{"compound": "NaSnH", "space_group": "P21/m", "method": "PET-MAD-S 1.6 (machine-learned potential)", "lowest optical phonon at the zone centre (negative if imaginary) [cm⁻¹]": 80.87}